* Li6Be3Si2Ge [Imm2]: OFR2 cell volume (Z = 2) 285.8 Å³, volume per atom 11.91 Å³